With r2SCAN+rVV10, we obtain for GaCs3Se3 (C2/m) an electrons per atom (filled shells, Cs 5p) of 6.0, a band centre from the valence band top (filled shells, Cs 5p) of -8.09 eV, an electrons per atom (filled shells, Ga 4s) of 1.0, a band centre from the valence band top (filled shells, Ga 4s) of -6.34 eV, an electrons per atom (filled shells, Ga 4p) of 1.8 and an electrons per atom (filled shells, Se 4p) of 5.0. With r²SCAN, we obtain for InAu5Pd4 (P-1) an electrons per atom (filled shells, Pd 4d) of 9.4, a band centre from the Fermi level (filled shells, Pd 4d) of -2.33 eV, an electrons per atom (filled shells, Au 5d) of 9.7, a band centre from the Fermi level (filled shells, Au 5d) of -4.20 eV, an electrons per atom (filled shells, In 5s) of 1.2 and a band centre from the Fermi level (filled shells, In 5s) of -6.29 eV. With r²SCAN, we obtain for Rh2Mg4Sr (P4_2/mnm) an electrons per atom (filled shells, Rh 4d) of 9.1 and a band centre from the Fermi level (filled shells, Rh 4d) of -1.74 eV. Calculations on IrBiCaO6 (P-31c) with r²SCAN yield an electrons per atom (filled shells, Bi 6s) of 1.6, a band centre from the Fermi level (filled shells, Bi 6s) of -8.66 eV, an electrons per atom (filled shells, Bi 6p) of 1.2, a band centre from the Fermi level (filled shells, Bi 6p) of -4.56 eV, an electrons per atom (filled shells, Ir 5d) of 6.0 and a band centre from the Fermi level (filled shells, Ir 5d) of -5.27 eV. With r2SCAN+U+rVV10, we obtain for Tl5Ti2Cl12 (C2) an electrons per atom (filled shells, Tl 6s) of 1.9, a band centre from the valence band top (filled shells, Tl 6s) of -3.57 eV, an electrons per atom (filled shells, Tl 6p) of 0.8, an electrons per atom (filled shells, Ti 3d) of 2.4, an electrons per atom (filled shells, Cl 3p) of 5.4 and a band centre from the valence band top (filled shells, Cl 3p) of -2.95 eV. With r²SCAN, we obtain for Ag2Al2GeS6 (C2/m) an electrons per atom (filled shells, Ag 4d) of 9.8, a band centre from the valence band top (filled shells, Ag 4d) of -2.99 eV, an electrons per atom (filled shells, Al 3p) of 1.7, an electrons per atom (filled shells, Ge 4s) of 1.2, a band centre from the valence band top (filled shells, Ge 4s) of -9.07 eV and an electrons per atom (filled shells, Ge 4p) of 2.2. Calculations on La4Pt2O (I4/mmm) with r²SCAN yield an electrons per atom (filled shells, O 2p) of 4.7 and a band centre from the Fermi level (filled shells, O 2p) of -5.19 eV. With r2SCAN+U, we obtain for Mo2YLaO8 (I-4) an electrons per atom (filled shells, Mo 4d) of 3.5, a band centre from the valence band top (filled shells, Mo 4d) of -5.44 eV, an electrons per atom (filled shells, O 2p) of 4.8 and a band centre from the valence band top (filled shells, O 2p) of -4.44 eV. With r²SCAN, we obtain for AlGa9Sc2 (P4/mmm) an electrons per atom (filled shells, Sc 3d) of 2.1, a band centre from the Fermi level (filled shells, Sc 3d) of -2.29 eV, an electrons per atom (filled shells, Ga 4s) of 1.1, a band centre from the Fermi level (filled shells, Ga 4s) of -6.06 eV, an electrons per atom (filled shells, Ga 4p) of 2.0 and a band centre from the Fermi level (filled shells, Ga 4p) of -4.07 eV. Calculations on CdAg2I2Br2 (Pmn2_1) with r2SCAN+rVV10 yield an electrons per atom (filled shells, Ag 4d) of 9.9, a band centre from the valence band top (filled shells, Ag 4d) of -2.53 eV, an electrons per atom (filled shells, Cd 4d) of 10, a band centre from the valence band top (filled shells, Cd 4d) of -8.18 eV, an electrons per atom (filled shells, I 5p) of 5.5 and a band centre from the valence band top (filled shells, I 5p) of -2.07 eV. Calculations on inverse Heusler RhFe2Ge with r²SCAN yield an electrons per atom (filled shells, Fe 3d) of 6.8, a band centre from the Fermi level (filled shells, Fe 3d) of -2.66 eV, an electrons per atom (filled shells, Rh 4d) of 8.4, a band centre from the Fermi level (filled shells, Rh 4d) of -3.37 eV, an electrons per atom (filled shells, Ge 4s) of 1.4 and a band centre from the Fermi level (filled shells, Ge 4s) of -10.19 eV. Calculations on AgPd9V2 (P4/mmm) with r²SCAN yield an electrons per atom (filled shells, V 3d) of 3.6, a band centre from the Fermi level (filled shells, V 3d) of -2.03 eV, an electrons per atom (filled shells, Pd 4d) of 9.3, a band centre from the Fermi level (filled shells, Pd 4d) of -2.86 eV, an electrons per atom (filled shells, Ag 4d) of 9.8 and a band centre from the Fermi level (filled shells, Ag 4d) of -4.28 eV. With r²SCAN, we obtain for WNaKO2F4 (P4/nmm) an electrons per atom (filled shells, K 3p) of 6.0, a band centre from the valence band top (filled shells, K 3p) of -11.50 eV, an electrons per atom (filled shells, W 5d) of 3.0, a band centre from the valence band top (filled shells, W 5d) of -4.47 eV, an electrons per atom (filled shells, O 2p) of 4.9 and a band centre from the valence band top (filled shells, O 2p) of -1.02 eV. Calculations on RbNiPuSe3 (P21/m) with r2SCAN+rVV10 yield an electrons per atom (filled shells, Rb 4p) of 6.0, a band centre from the Fermi level (filled shells, Rb 4p) of -11.23 eV, an electrons per atom (filled shells, Ni 3d) of 8.7, a band centre from the Fermi level (filled shells, Ni 3d) of -2.18 eV, an electrons per atom (filled shells, Pu 6d) of 2.3 and an electrons per atom (filled shells, Pu 5f) of 5.2. With r²SCAN, we obtain for AuCaBa2O6 (Fm-3m) an electrons per atom (filled shells, Ba 5p) of 5.9, a band centre from the Fermi level (filled shells, Ba 5p) of -10.56 eV, an electrons per atom (filled shells, Au 5d) of 7.9, a band centre from the Fermi level (filled shells, Au 5d) of -5.76 eV, an electrons per atom (filled shells, O 2p) of 5.1 and a band centre from the Fermi level (filled shells, O 2p) of -1.61 eV. Calculations on N2S3O5 (P2_1/c) with r2SCAN+rVV10 yield an electrons per atom (filled shells, N 2p) of 3.7, a band centre from the valence band top (filled shells, N 2p) of -2.75 eV, an electrons per atom (filled shells, S 3p) of 1.8, a band centre from the valence band top (filled shells, S 3p) of -5.39 eV, an electrons per atom (filled shells, O 2p) of 4.7 and a band centre from the valence band top (filled shells, O 2p) of -2.93 eV.